Computed values

We ran DFT-r2SCAN on CuTi2HfN (P4/mmm, tetragonal) and found that its C11 is 330 GPa, its C12 is 113 GPa, its C44 is 81.7 GPa and its C66 is 78.8 GPa.

When In2Ag (Fm-3m, cubic) is calculated with BEEF-vdW, the lowest ω_opt(Γ) (< 0 if imaginary) is 92.09 cm-1.

When Cr(110) [Im-3m] deposited on NbFeSb(110) [F-43m] is calculated with r2SCAN+rVV10, the smallest cross-interface atomic separation is 2.54 Å and the interface dipole barrier is 0.92 eV.

We ran DFT-r2SCAN on AgSc5 (Cm, monoclinic) and found that its V_zz at the Ag nucleus is -4.74 ×10²¹ V/m² and its asymmetry parameter of the electric field gradient at Ag is 0.93.

We ran MACE-MPA-0 (machine-learned potential) on ZnPdLa2As2O2 (P-4m2, tetragonal) and found that its lowest ω_opt(Γ) (< 0 if imaginary) is 56.85 cm-1.

When the (100) Ti2CoS4 surface (C2/m, monoclinic) (16.4-Å-thick slab) is calculated with DFT-r2SCAN, the D(E) averaged from about 0.2 eV below to about 0.2 eV above E_F is 0.424 states/eV per atom, the spin polarization ratio near the Fermi energy is 14.01 % and the maximum site-projected spin moment is 1.790 μ_B.

We ran r2SCAN+rVV10 on amorphous silicon aluminum oxynitride (Si0.78Al0.22O1.351N0.359) (remark: a learned potential made the glass; this method failed its lab check; its conductivities tend to be low) and found that its Allen–Feldman thermal conductivity κ_AF at T = 100 K is 0.450 W/mK, its Allen–Feldman thermal conductivity κ_AF at T = 150 K is 0.663 W/mK, its Allen–Feldman thermal conductivity κ_AF at T = 200 K is 0.817 W/mK, its Allen–Feldman thermal conductivity κ_AF at T = 250 K is 0.931 W/mK, its Allen–Feldman thermal conductivity κ_AF at T = 400 K is 1.13 W/mK and its Allen–Feldman thermal conductivity κ_AF at T = 500 K is 1.21 W/mK.

When Nb2La2N5 (C2/m, monoclinic) is calculated with DFT-r2SCAN, the C44 is 96.3 GPa, the C55 is 55.8 GPa, the C66 is 106 GPa, the C15 is -8.7 GPa, the C25 is -4.6 GPa and the C35 is 12.1 GPa.

When PdSb4 (P21/c) is calculated with r2SCAN+rVV10, the V_zz at the Pd nucleus is -2.29 ×10²¹ V/m², the asymmetry parameter of the electric field gradient at Pd is 0.33, the absolute value of the nuclear quadrupole coupling constant of palladium is 36.5 MHz and the highest zero-field quadrupole resonance frequency of the Pd nuclei is 10.7 MHz.

We ran AM05 on NiCuBa2Ge6 (Amm2, orthorhombic) (at p = 8 GPa) and found that its D(E) averaged from about 0.2 eV below to about 0.2 eV above E_F is 0.300 states/eV per atom.

We ran AM05 on Ga2Ni3W (P4/mmm, tetragonal) and found that its ΔE_f is -0.29 eV atom⁻¹.

When Sn3Ge12Pb (P3m1, trigonal) is calculated with SCAN+rVV10, the volume is 25.6 Å3/atom.

We ran r2SCAN+rVV10 on ThMnRbS3 (Cmcm, orthorhombic) and found that its E_F-referenced center of mass of the occupied Th 5f partial DOS is -3.21 eV, its 3p-projected electron count per S site in the occupied bands is 4.7 and its E_F-referenced center of mass of the occupied S 3p partial DOS is -4.42 eV.

When Sc on C's site in 4H-SiC (P63mc) (site 2b at 1/3 2/3 0.44, in the growth that favours it most) is calculated with r2SCAN with HSE06 band edges (remark: further charges may be stable), the ΔE_f(q = +3) with the Fermi energy at the VBM is 5.40 eV, the ΔE_f(q = +2) with the Fermi energy at the VBM is 6.02 eV, the ΔE_f(q = +1) with the Fermi energy at the VBM is 7.12 eV, the ΔE_f(q = 0) with the Fermi energy at the VBM is 9.71 eV, the ΔE_f(q = -1) with the Fermi energy at the VBM is 12.90 eV and the ΔE_f(q = -2) with the Fermi energy at the VBM is 16.41 eV.

We ran SevenNet-0 (machine-learned potential) on FeCo2B2 (P4/mbm, tetragonal) and found that its volume is 8.6 Å3/atom.

We ran DFT-r2SCAN on HfInAuO5 (P21/c, monoclinic) and found that its ΔE_f is -2.02 eV atom⁻¹.

We ran DFT (LDA) on the neutral V_Pt defect (site 1 of 3) in SnPt3SeS7 (Cm, monoclinic) (relative to the pure elements, supercell of 24 atoms) (remark: doubtful: it includes the strain energy of another functional's geometry) and found that its energy of formation is 3.91 eV.

When Pt4Rh3V2 (C2/m, monoclinic) is calculated with DFT-r2SCAN, the μ_0M_s is 0.077 T and the electron spin polarisation at ε_F is 5 %.

We ran DFT-r2SCAN on Mg2SrO3 (Cmc21, orthorhombic) and found that its calculated direct band gap is 4.13 eV.

When NbHf3C4 (R-3m, rhombohedral) is calculated with r2SCAN+DMFT at 600 K with a fixed double counting, paramagnetic, the energy gap from paramagnetic DMFT is 0.0 eV, the mass renormalisation factor within DMFT is 1.03, the Sommerfeld coefficient γ per formula unit from DMFT is 4.6 mJ/(mol K²), the largest instantaneous local magnetic moment along one axis from DMFT is 1.64 μ_B and the largest screened local moment along one axis from paramagnetic DMFT is 0.00 μ_B.

We ran WC+SOC on TaRh2Al (P4/mmm) (on the lattice of WRh2Al) and found that its D(E) averaged from about 0.2 eV below to about 0.2 eV above E_F is 0.473 states/eV per atom and its average electron speed at the Fermi level is 6.280 10⁵ m/s.

We ran r2SCAN with HSE06 band edges on the v_V defect in V4Bi6CaO20 (P-1, triclinic) (Wyckoff 2i, x = 0.06, y = 0.27, z = 0.76, growth conditions giving the defect its lowest formation energy) and found that its ΔE_f(q = +2) with the Fermi energy at the VBM is 1.46 eV, its ΔE_f(q = 0) with the Fermi energy at the VBM is 4.73 eV, its ΔE_f(q = -1) with the Fermi energy at the VBM is 6.24 eV, its ΔE_f(q = -2) with the Fermi energy at the VBM is 8.04 eV and its ΔE_f(q = -3) with the Fermi energy at the VBM is 9.94 eV.

When the (11-20) surface of Ni4Al3Ge (R3) (ending in half a plane of Al over Al and NiGe and, on the other side, ending in half a plane of Al over NiAl) is calculated with DFT-r2SCAN, the average surface formation energy is 2.00 J/m² and the azimuthally averaged mean surface stress (tensile > 0) is 2.6 N/m.

We ran PET-OMat-S (machine-learned potential) on Co3Pt4Cu5 (P3m1) (+0.75% uniaxial strain along [11-20]) and found that its volume is 13.2 Å3/atom.